We ran GGA-PBEsol on hexagonal ordered Si0.5Ge0.5 [No. 194] and found that its unit-cell volume is 70.49 Å³ and its number of atoms in the cell is 4.
We ran PET-OMAD-S (machine-learned potential) on CaCd2Sb2 [P-3m1] and found that its unit-cell volume is 139.1 Å³, its number of atoms in the cell is 5 and its volume per atom is 27.83 Å³.
When PdNi3Si4 [Pmc21] is calculated with GFN1-xTB (tight binding) (remark: doubtful: it relaxed to a cell whose proportions differ from the given one's by over 8%), the unit cell volume (16 atoms) is 230.5 Å³.
When rhombohedral ordered CdSe0.5Te0.5 [No. 160] is calculated with GGA-PBEsol, the cell volume (hexagonal axes, 12 atoms) is 374.0 Å³.
When LaAg3F12 [R-3] is calculated with r²SCAN, the conventional cell volume (hexagonal axes) is 687.8 Å³, the number of formula units Z is 3 and the volume per atom is 14.33 Å³.
When orthorhombic Al3Ir [No. 25] is calculated with r2SCAN+rVV10, the unit cell volume is 57.01 Å³, the number of formula units Z is 1 and the volume per atom is 14.25 Å³.
When trigonal KCsPH [No. 156] is calculated with PET-MAD-S 1.6+D3(BJ) (machine-learned potential) (remark: doubtful: it relaxed to a cell whose proportions differ from the given one's by over 8%), the unit-cell volume is 118.1 Å³, the number of formula units Z is 1 and the volume per atom is 29.53 Å³.
When tetragonal YGeS [No. 129] is calculated with r2SCAN+rVV10, the conventional cell volume is 124.3 Å³ and the number of atoms in the cell is 6.
When hexagonal Na3P [No. 194] is calculated with PET-OMat-S (machine-learned potential), the unit cell volume is 189.1 Å³ and the number of formula units Z is 2.
We ran r²SCAN on tetragonal TiSiO4 [No. 109] and found that its volume of the conventional unit cell (Z = 4) is 218.5 Å³.
When cubic ZnTi3 [No. 221] is calculated with r²SCAN, the conventional cell volume (4 atoms) is 64.52 Å³.
When cubic Au3Sc3Sb4 [No. 220] is calculated with HSEsol, the volume of the conventional unit cell is 862.8 Å³, the number of atoms in the cell is 40 and the volume per atom is 21.57 Å³.
When tetragonal WTa3 [No. 123] is calculated with r2SCAN+D3(BJ)-ATM+SOC, the cell volume (Z = 1) is 69.06 Å³ and the volume per atom is 17.27 Å³.
When WCr5 [P-1] is calculated with GGA-PBEsol, the cell volume is 71.92 Å³, the number of formula units Z is 1 and the volume per atom is 11.99 Å³.
We ran r²SCAN on tetragonal Ag2SrGe2 [No. 139] and found that its unit cell volume is 215.0 Å³ and its number of formula units Z is 2.
When orthorhombic TiHfC [No. 31] is calculated with r²SCAN, the cell volume V (6 atoms) is 88.51 Å³.